With r2SCAN, we obtain for Mg₂Ni₄C (#141) a distance to the convex hull of 40 meV/atom, an E_coh per atom of 4.36 eV/atom, a density of states at the Fermi energy of 0.53 per eV per atom, a bare Sommerfeld coefficient of 8.68 mJ/(mol K²) and a ρ_calc of 6.05 g/cm3.
With r2SCAN, we obtain for Sc4NiRh3 (P4/mmm) a distance to the convex hull of 7 meV/atom, an E_coh per atom of 5.55 eV/atom, a density of states at the Fermi energy of 0.48 per eV per atom, a bare Sommerfeld coefficient of 9.12 mJ/(mol K²) and a ρ_calc of 6.96 g/cm3.
With r2SCAN, we obtain for ZrMn₆GaGe₅ (#187) a distance to the convex hull of 12 meV/atom, an E_coh per atom of 3.93 eV/atom, a density of states at the Fermi energy of 0.32 per eV per atom, a bare Sommerfeld coefficient of 9.6 mJ/(mol K²) and a ρ_calc of 7.66 g/cm3.
With r2SCAN, we obtain for ZnAlB (#156) a distance to the convex hull of 68 meV/atom, an E_coh per atom of 3.72 eV/atom, a density of states at the Fermi energy of 0.18 per eV per atom, a bare Sommerfeld coefficient of 1.32 mJ/(mol K²) and a ρ_calc of 4.63 g/cm3.